Calculated properties

CdFeTe2 [P-4m2]
functional: PBE
conventional cell volume: 125.6 Å³
number of atoms in the cell: 4
volume per atom: 31.40 Å³

BaInSiH [R-3m, rhombohedral]
functional: r2SCAN+rVV10
conventional cell volume (hexagonal axes, Z = 6): 597.6 Å³

Rb2PdTe2 [Immm, orthorhombic]
functional: PET-OMat-S (machine-learned potential)
conventional cell volume (Z = 2): 363.3 Å³
volume per atom: 36.33 Å³

Sr2Pt3LiSb4 [P-4m2, tetragonal]
functional: PBEsol
conventional cell volume (Z = 1): 230.7 Å³
volume per atom: 23.07 Å³

CuAg3Br4 [P-43m, cubic]
functional: PET-MAD-S 1.6+D3(BJ) (machine-learned potential)
conventional cell volume (8 atoms): 220.9 Å³

Mg8SnSi3O16 [Pm]
functional: PBEsol
conventional cell volume: 301.1 Å³
number of formula units Z: 1

CuAlTe2 [I-42d, tetragonal]
functional: r2SCAN
conventional cell volume: 437.8 Å³
number of formula units Z: 4

BaCuF4 [I4/mcm, tetragonal]
functional: r2SCAN+rVV10
conventional cell volume (24 atoms): 385.9 Å³

ZrFeAs [P-62m, hexagonal]
functional: r2SCAN
conventional cell volume (9 atoms): 142.5 Å³
volume per atom: 15.83 Å³

Mg6S5Se [P3m1]
functional: PBE
conventional cell volume (Z = 1): 283.9 Å³

Sc3Al5O12 [Ia-3d, cubic]
functional: r2SCAN
conventional cell volume: 1589 Å³
number of atoms in the cell: 160

TiMn3 [Cm]
functional: r2SCAN
conventional cell volume: 339.1 Å³
number of formula units Z: 6

W2IrNi [Pmm2, orthorhombic]
functional: optB88-vdW
conventional cell volume (Z = 1): 57.61 Å³
volume per atom: 14.40 Å³

ZrNbRuC [P-6m2]
functional: r2SCAN
conventional cell volume (Z = 2): 116.9 Å³

TlLuTe2 [P-3m1, trigonal]
functional: r2SCAN+rVV10
conventional cell volume: 133.9 Å³
number of formula units Z: 1

V2Co3Ni [Cmmm]
functional: r2SCAN
conventional cell volume (12 atoms): 130.9 Å³
volume per atom: 10.91 Å³

Zn3InAlSe3S3 [P1]
functional: optB88-vdW
conventional cell volume: 263.0 Å³
number of atoms in the cell: 11
volume per atom: 23.91 Å³

LuAuSb [P63/mmc, hexagonal]
functional: r2SCAN
conventional cell volume: 286.6 Å³
number of formula units Z: 4
volume per atom: 23.88 Å³

Ti2RuSeS2 [C2]
functional: PET-OMat-S (machine-learned potential)
conventional cell volume (Z = 2): 188.0 Å³

SiC [P3m1]
functional: PET-OMAD-S (machine-learned potential)
conventional cell volume: 103.5 Å³
number of atoms in the cell: 10
volume per atom: 10.35 Å³

Cu2ZnSiSTe3 [Cm, monoclinic]
functional: r2SCAN
conventional cell volume (16 atoms): 386.7 Å³

CsGdSiS4 [P212121, orthorhombic]
functional: r2SCAN
conventional cell volume (Z = 4): 771.7 Å³

Fr3AlCl6 [P21/c, monoclinic]
functional: r2SCAN+rVV10
conventional cell volume (20 atoms): 686.2 Å³

CuTi2Sb2P [Cm, monoclinic]
functional: PET-OMAD-S (machine-learned potential)
remark: doubtful: it relaxed to a cell whose proportions differ from the given one's by over 8%
conventional cell volume (Z = 4): 427.9 Å³
volume per atom: 17.83 Å³